First-principles data

CaGa$_{2}$Br$_{8}$ (space group No. 12); r²SCAN+rVV10; enthalpy of formation: -1.30 eV atom⁻¹
C$_{14}$H$_{12}$N$_{4}$O$_{4}$ (space group No. 7); r²SCAN+rVV10; d$_{NN}$(H–N): 1.02 Å; d$_{NN}$(C–H): 1.08 Å; d$_{NN}$(C–O): 1.23 Å; d$_{NN}$(O–N): 1.23 Å; d$_{NN}$(C–N): 1.36 Å; C–C nearest-neighbor distance: 1.37 Å
LaInS$_{3}$ (space group No. 62), indium self-interstitial (In$_\text{i}$); r²SCAN with HSE06 band edges (remark: further charges may be stable); (+3/+1) CTL above the VBM: 1.11 eV; (+3/+1) CTL below the CBM: 0.68 eV
Pb2Bi2Se2S3 (space group P-3m1); r²SCAN+rVV10; exfoliation energy normalised by in-plane area: 18.4 meV Å⁻²; exfoliation energy E$_{exf}$: 30 meV atom⁻¹; monolayer ionization energy: 6.02 eV
YZr$_{4}$Rh$_{5}$ (space group No. 123); DFT-r2SCAN; ratio of absorption cross-section to particle volume for a small sphere suspended in water at wavelengths of 400 to 700 nm: 17 μm²/μm³; ratio of absorption cross-section to particle volume for a small sphere suspended in water at wavelengths of 700 to 1350 nm: 6.8 μm²/μm³
amorphous Ge–Sb–Te–Se (22 at.% Ge, 15 at.% Sb, 33.4 at.% Te and 29.6 at.% Se); a learned potential; ρ$_{mass}$: 5.071 g/cc; atomic number density ρ$_{0}$: 30.465 atoms/nm³; average coordination number: 2.739
LaSb3Te6 (space group P21/m); r²SCAN+rVV10; single-crystal elastic constant C46: 4.3 GPa
Na$_{2}$BeB$_{2}$O$_{5}$ (space group No. 15), at 300 K; DFT-r2SCAN; phonon frequency below which 50% of the heat is carried for a grain size of 100 nm: 95 1/cm; phonon frequency below which 90% of the heat is carried for a grain size of 100 nm: 423 1/cm
Hf3TiC2As2 (space group P3m1); DFT-r2SCAN; interband part of Im ε(ω) at a photon energy of 0.5 eV: 17; interband part of Im ε(ω) at a photon energy of 0.75 eV: 11; interband part of Im ε(ω) at a photon energy of 1 eV: 9.6; interband part of Im ε(ω) at a photon energy of 1.25 eV: 11; interband part of Im ε(ω) at a photon energy of 1.5 eV: 13; interband part of Im ε(ω) at a photon energy of 2 eV: 14
Na$_{2}$SrHgBr$_{6}$ (space group No. 146); r²SCAN+rVV10 shifted to the HSE06 gap; ordinary refractive index at 589 nm: 1.92; refractive index for 589 nm light polarised parallel to the c-axis: 1.91
Rh$_{2}$MnAl (space group No. 123); DFT-r2SCAN; DOS at the Fermi level: 0.43 per eV per atom
ZnBeSi$_{2}$N$_{4}$ (space group No. 82); DFT-HSE06; theoretical smallest direct gap: 4.97 eV; mass per unit volume: 4.18 g/cc; energy relative to the most stable decomposition products: 58 meV atom⁻¹
SrCaPBr (space group No. 160); DFT-HSE06; theoretical E$_{g}$ (direct): 2.540 eV; directional harmonic mean hole mass ⟨1/m$_{h}$*⟩⁻¹: 0.733 mₑ
ZnVP$_{2}$O$_{7}$ (space group No. 2); r²SCAN+U; single-crystal elastic constant C45: -8.6 GPa; single-crystal elastic constant C46: 4.6 GPa; single-crystal elastic constant C56: -3.8 GPa
ScHfFeCu (space group No. 99); r²SCAN with spin–orbit coupling; spin part of the magnetisation: 0.12 T
LaCu$_{2}$SnN (space group No. 63); DFT-r2SCAN; ratio of absorption cross-section to particle volume for a small sphere suspended in water at wavelengths of 400 to 700 nm: 17 μm²/μm³; ratio of absorption cross-section to particle volume for a small sphere suspended in water at wavelengths of 700 to 1350 nm: 7.5 μm²/μm³
C$_{8}$H$_{4}$F$_{3}$N (space group No. 14), hydrogen-site vacancy (VH), site 4e at 0.1 0.15 0.89; r²SCAN+rVV10 with HSE06 band edges; zero-phonon energy for electron capture at a centre of charge +1: 2.41 eV; lattice relaxation energy for electron capture by the +1 charge state: 0.30 eV; mean phonon energy ħω for electron capture at q = +1: 171 meV; classical barrier for nonradiative electron capture in the +1 charge state: 3.65 eV; emission peak energy for radiative electron capture in charge state +1: 2.11 eV; luminescence band width at room temperature for capture of an electron by the defect with charge +1: 0.54 eV
CaPd (space group No. 63); DFT-r2SCAN; enthalpy of formation: -0.67 eV atom⁻¹
Ba$_{2}$MgSi$_{2}$O$_{7}$ (space group No. 15), at 300 K; DFT-r2SCAN; upper cut-off frequency enclosing 50% of the integrated spectral thermal conductivity κ(ω): 53 1/cm; upper cut-off frequency enclosing 90% of the integrated spectral thermal conductivity κ(ω): 354 1/cm
HfZr$_{2}$TiS$_{8}$ (space group No. 6); r²SCAN+rVV10; theoretical band gap: 0.89 eV
TlSe-type In$_{0.5}$Ga$_{0.5}$Te; HSE06 with spin–orbit coupling; intrinsic carrier concentration n$_{i}$ at room temperature: 5.7e+18 cm^-3; intrinsic carrier concentration n$_{i}$ at T = 600 K: 2.2e+19 cm^-3; intrinsic carrier concentration n$_{i}$ at T = 900 K: 4.4e+19 cm^-3
CuGa3 (space group Immm); DFT-r2SCAN; DOS at the Fermi level: 0.32 per eV per atom
HgC$_{4}$N$_{2}$H$_{4}$Cl$_{2}$ (space group No. 12), conduction-band electrons; r²SCAN with spin–orbit coupling; S (300 K, doping 1e+18 cm⁻³): -568 μV/K; S (300 K, doping 1e+19 cm⁻³): -371 μV/K; S (300 K, doping 1e+20 cm⁻³): -184 μV/K; S (300 K, doping 1e+21 cm⁻³): -52 μV/K
Bi$_{3}$TeO$_{7}$ (space group No. 20); DFT-r2SCAN; principal EFG component V$_{zz}$ at the Te site: 7.32 ×10²¹ V/m²; EFG asymmetry parameter η at the Te site: 0.17
ordered Ge$_{0.75}$Si$_{0.25}$O$_{2}$ (space group No. 71); B3LYP+SOC; theoretical band gap: 4.71 eV
SrGe$_{3}$Te$_{4}$ (space group No. 6); DFT-PBEsol; conduction-band effective mass: 0.24 mₑ
Al$_{3}$As$_{2}$Sb (space group No. 6), neutral antimony-site vacancy (VSb) (site 1 of 2), 48-atom cell, from the pure elements; DFT-r2SCAN; formation energy: 3.42 eV
ZrCuGa (space group No. 62), (0 1 0) surface, 4.1 Å film; DFT-r2SCAN; E$_{surf}$: 1.78 J/m²
tetragonal CHN (space group No. 107); rVV10; theoretical E$_{g}$ (direct): 6.450 eV
MoRh$_{2}$Pd (space group No. 59); DFT-r2SCAN; ratio of absorption cross-section to particle volume for a small sphere suspended in water at wavelengths of 400 to 700 nm: 6.1 μm²/μm³; ratio of absorption cross-section to particle volume for a small sphere suspended in water at wavelengths of 700 to 1350 nm: 2.6 μm²/μm³
CdK₂RbF₅ (space group Immm); DFT-r2SCAN; electron DOS mass m$_{de}$: 0.55 mₑ; effective conduction band density of states (300 K): 1e+19 cm^-3; energy of the next conduction band above the lowest one: 2.65 eV; hole effective mass: 1.9 mₑ; hole density-of-states effective mass: 7.1 mₑ; effective density of states in the valence band at room temperature: 4.7e+20 cm^-3
Cd₅SSeTe₃ (space group R3m, No. 160), ordering with R3m symmetry, 21% of pairs unlike; Stillinger-Weber (force field); volume: 30.7 A^3/atom